Simulation summary

TaIr (Pmma, No. 51) by DFT-r2SCAN → negative ratio of transverse to axial strain 0.36, crystal density 19.5 g/cm^3, hydrostatic bulk modulus 292 GPa